With GGA-PBEsol, we obtain for TaNb8 [Immm] a unit cell volume of 314.7 Å³ and a number of formula units Z of 2. Calculations on Sc5AuAg4 [P4/mmm, tetragonal] with HSE yield a unit cell volume of 200.9 Å³, a number of atoms in the cell of 10 and a volume per atom of 20.09 Å³. Calculations on SnGe4S2Se3 [R3m] with LDA yield a unit cell volume (hexagonal axes) of 635.9 Å³ and a number of atoms in the cell of 30. With PET-OMat-S (machine-learned potential), we obtain for Au4In [P-6m2] (remark: doubtful: it relaxed to a cell whose proportions differ from the given one's by over 8%) a unit cell volume (Z = 2) of 193.7 Å³. With HSEsol, we obtain for PbZn15Ti16O48 [R3] a unit cell volume (hexagonal axes) of 2426 Å³ and a number of formula units Z of 3. With HSE, we obtain for SrZn2O3 [Immm] a unit cell volume of 148.3 Å³ and a number of formula units Z of 2. Calculations on Na3FeO4 [Pmn2_1, orthorhombic] with r2SCAN+U yield a unit cell volume of 228.6 Å³ and a number of atoms in the cell of 16. Calculations on MgS [P6_3mc, hexagonal] with GGA-PBE yield a unit cell volume (Z = 6) of 277.2 Å³.